Calculated properties

A N self-interstitial in Al3ScN4 (Cm, monoclinic) was studied in r2SCAN with HSE06 band edges, where its E_CBM - E(+3/+2) equals 4.70 eV, its E(0/-1) - E_VBM equals 2.65 eV, its E_CBM - E(0/-1) equals 2.38 eV, its E(-1/-3) - E_VBM equals 4.38 eV and its E_CBM - E(-1/-3) equals 0.64 eV.
Within r2SCAN+rVV10 with HSE06 band edges, Br on Se's site in monoclinic InSe (C2/m) is found to have an E_CBM - E(+1/0) of 0.02 eV.
Interstitial Cu in amorphous LaAlO3 (mean over sites) was studied in HSE (remark: this method failed its lab check; a learned potential made the glass), where its E_CBM - E(+3/+2) equals 4.75 eV, its E(+2/+1) - E_VBM equals 1.67 eV, its E_CBM - E(+2/+1) equals 3.59 eV, its E(+1/0) - E_VBM equals 4.29 eV and its E_CBM - E(+1/0) equals 0.98 eV.
Within r2SCAN with HSE06 band edges, Ti on Ta's site in Li5TaO5 (C2/m) is found to have an E_CBM - E(+1/0) of 4.48 eV, an E(0/-1) - E_VBM of 1.09 eV, an E_CBM - E(0/-1) of 4.27 eV and an E(-1/-2) - E_VBM of 5.32 eV.
N on O's site in Ba3Hf2O7 (I4/mmm) (site 8g at 0 0.5 0.1) was studied in r2SCAN with HSE06 band edges (remark: further charges may be stable), where its E_CBM - E(+3/+2) equals 4.17 eV, its E(+2/0) - E_VBM equals 1.37 eV, its E_CBM - E(+2/0) equals 3.82 eV, its E(0/-1) - E_VBM equals 2.06 eV and its E_CBM - E(0/-1) equals 3.13 eV.